Calculated properties

formula	space group	case	theory	result
Y3Bi	P42/n, No. 86	-	r2SCAN+rVV10	Y 4d partial density of states at the Fermi level per eV per Y atom 0.85; Bi 6s partial density of states at the Fermi level per eV per Bi atom 0.009; Bi 6p partial density of states at the Fermi level per eV per Bi atom 0.091
Rh3Zn2In2	C2/m, No. 12	-	r2SCAN	single-crystal elastic constant C44 49.2 GPa; single-crystal elastic constant C55 31.2 GPa; single-crystal elastic constant C66 59.9 GPa; single-crystal elastic constant C15 17.0 GPa; single-crystal elastic constant C25 29.2 GPa; single-crystal elastic constant C35 38.7 GPa
Al2CO	R-3m	+1.5% biaxial strain in the (10-10) plane	PBE0	calculated E_gap 2.3 eV
GeAs4S8	F-43m, No. 216	-	r2SCAN+rVV10	frequency-pressure slope of the highest phonon mode 7.2 cm-1/GPa; Grüneisen parameter of the highest-frequency mode 0.89; minimum of −∂ln ω_i/∂ln V over modes with ω_i ≥ 50 cm-1 0.14; B 46 GPa